DFT results

Task: estimate the r²SCAN result for ordered Hf0.5Zr0.5Si [P21/m, no. 11].
Answer: Si–Si nearest-neighbor distance 2.46 Å, minimum Hf–Si interatomic distance 2.72 Å and minimum Zr–Si interatomic distance 2.72 Å

Task: estimate the r²SCAN result for BaAg2Ga [R-3m].
Answer: Re(ε) at 633 nm -8.3 and Im(ε) at 633 nm 9.5

Q: What does r²SCAN give for La8PtGa2 [C2/m, no. 12]?
A: The average Bader volume of La is 29.5 Å3, the average Bader volume of Pt is 35.2 Å3 and the average Bader volume of Ga is 33.4 Å3.

Task: estimate the r²SCAN result for a dilute Ti solute in Ti3P-type Nb3Si [P42/n] (remark: it replaces Nb).
Answer: enthalpy of solution at saturation 0.33 eV and volume change ΔV -1.2 Å³ per solute atom

Task: estimate the PET-MAD-S 1.6 (machine-learned potential) result for In3AlSb4 [P-1] (C2/m order with 42% unlike pairs).
Answer: volume per atom 27 Å3/atom

Q: What does r²SCAN give for YIn8 [I4/mmm, no. 139]?
A: The volume per atom is 26 Å3/atom.

Task: estimate the r2SCAN+rVV10 result for the c-BN (110)/rhombohedral Bi2Se3 (0001) interface.
Answer: work of interfacial separation 0.35 J m⁻², shortest distance across the interface 3.12 Å and interface dipole potential step ΔV 0.21 eV

Q: What does PET-OMat-S (machine-learned potential) give for SrAl2S4 [I422] (+0.8% biaxial strain in the (110) plane)?
A: The min. optical phonon freq. at Γ (imag. as negative) is 58.05 cm⁻¹.

As measured, MnPd3 (tetragonal, I4/mmm) has an ordered moment of 4.1 μB (for Mn, 77 K).
Task: estimate the r²SCAN result for MnPd3 [P4/mmm].
Answer: maximum local moment m_max 4.05 μB, saturation magnetisation μ_0M_s 0.00 T, magnitude of the spin polarisation of the Fermi-level density of states 0.00 % and lowest energy among non-FM spin configurations, referenced to FM -179 meV per magnetic atom

Q: What does vdW-DF-C09 give for cubic perovskite barium zirconate (under biaxial strain of -2% in the (110) plane)?
A: The hole effective mass (harmonic mean over directions) is 1.206 m_e, the total energy per atom referenced to zero strain is 12.62 meV per atom and the average in-plane stress (tensile positive) is -7.114 GPa.

Task: estimate the r2SCAN+rVV10 result for amorphous Si36Ge8Se56 (remark: a learned potential made the glass; this method failed its lab check; its conductivities tend to be low).
Answer: thermal conductivity at 100 K from Allen-Feldman theory 0.144 W/mK, thermal conductivity at 150 K from Allen-Feldman theory 0.158 W/mK, thermal conductivity at 200 K from Allen-Feldman theory 0.167 W/mK, thermal conductivity at 250 K from Allen-Feldman theory 0.172 W/mK, thermal conductivity at 400 K from Allen-Feldman theory 0.179 W/mK and thermal conductivity at 500 K from Allen-Feldman theory 0.181 W/mK

Q: What does HISS give for Pt2AgGa2 [P-3m1, no. 164] (lattice parameters set to Pt2ZnGa2 values)?
A: The near-Fermi-level density of states (DOS, window half-width ≈ 0.2 eV) is 0.280 states/eV per atom.